* Sn2ZrF8 (tin zirconium fluoride) [C2/m], under biaxial strain of -1.2% in the (001) plane: rVV10 volume per atom 17.0 A^3/atom
* GdRh2Si2 [I4/mmm]: r²SCAN+D3 volume per atom 16.2 A^3/atom